Calculated properties

With rVV10, we obtain for CH8N4O4Se (space group P-1) a cell volume (Z = 2) of 333.1 Å³. Calculations on AlMg3Pd4 (space group I4/mmm, No. 139) with r2SCAN+SOC yield a cell volume (16 atoms) of 244.2 Å³. With r²SCAN, we obtain for ScCaS2F (space group P4/nmm, No. 129) a cell volume of 185.2 Å³, a number of atoms in the cell of 10 and a volume per atom of 18.52 Å³. With MACE-MPA-0 (machine-learned potential), we obtain for Co2CdAsP (space group I4mm, No. 107) a cell volume (Z = 2) of 148.0 Å³. With r²SCAN, we obtain for Al2TiSi (space group Pmma, No. 51) a cell volume (Z = 2) of 121.4 Å³. With PET-OMat-S+D3(BJ) (machine-learned potential), we obtain for Bi2Mg2BaO8 (space group R-3, No. 148) a cell volume (hexagonal axes) of 577.6 Å³, a number of formula units Z of 3 and a volume per atom of 14.81 Å³. With PBEsol, we obtain for SnCo4Sc5 (space group P4/mmm, No. 123) a cell volume (10 atoms) of 160.4 Å³. Calculations on NbTiGe2 (space group Amm2, No. 38) with PBE yield a cell volume of 135.6 Å³, a number of atoms in the cell of 8 and a volume per atom of 16.95 Å³.